Calculated properties

compound, symmetry, system, theory, result
scheelite lutetium orthoniobate, -, -, hybrid DFT (HSE06), theoretical min. direct gap 5.584 eV
MgTe, F-43m, "(110) surface, ending in MgTe over MgTe, from the bulk band edges", r²SCAN+rVV10, surface electron affinity χ 3.03 eV
BiAu2Se, R-3m, -, hybrid DFT (HSE06), cell volume per atom 22.8 Å³ per atom
Cr2Ti3Si3, P6_3/mcm, -, DFT (r2SCAN), bare Drude plasma energy 2.53 eV; lowest of the three principal unscreened plasma energies 1.20 eV; energy of the lowest-lying plasmon 19.63 eV; total solar absorptance of an opaque surface 44 %; light transmittance τ_v of a 10 nm layer 19 %; bandwidth of hyperbolic dispersion 0.00 eV
Zr2Co2In, P4/mbm, (310) surface, DFT (r2SCAN), vacuum work function 3.97 eV
InAgGeO4, I-4, -, r²SCAN with spin–orbit coupling, VB spin splitting 62 meV; energy separation of the spin-split conduction bands 0.00 meV
monoclinic zirconium(IV) oxide, P2_1/c, complex of N at the O position and Ti at the Zr position, PBE0, (3+/4+) transition level above the valence band 1.48 eV; (2+/3+) triple donor level above the valence band 2.32 eV; (−/2+) transition level above the valence band 2.38 eV; (2−/−) double acceptor level above the valence band 4.48 eV
Pd2Ba3Ge4, C2/m, -, DFT (r2SCAN), volume-normalised absorption cross-section of a small spherical particle in water over 400–700 nm 19 μm²/μm³; volume-normalised absorption cross-section of a small spherical particle in water over 700–1350 nm 7.1 μm²/μm³
Pd5As, C2/m, "(11-1) surface, ending in half a plane of Pd over Pd", DFT (r2SCAN), vertical relaxation of surface palladium (negative towards the centre of the slab) -0.19 Å
CuLuBaSe3, Cmcm, -, r²SCAN+rVV10, electron effective mass m_n* (density of states) 0.60 m0; CB effective density of states at room temperature 1.2e+19 cm⁻³; energy separation between the two lowest conduction bands 0.51 eV; hole mass 0.68 m0; effective hole mass for density of states calculations 0.76 m0; hole effective density of states (Nv) at room temperature 1.7e+19 cm⁻³
Au6YSi2, P4/mmm, -, DFT (r2SCAN), theoretical energy gap including spin-orbit interaction 0.00 eV
Co2DySi2, I4/mmm, "neutral antisite Si on the Co sublattice, simulation box of 25 atoms", DFT-PBEsol, density of states within about 0.4 eV of the Fermi energy 1.392 states/eV per atom; spin polarization around the Fermi energy -57.03 %; net spin magnetisation per cell 25.09 μ_B; maximum atom-resolved spin moment 4.794 μ_B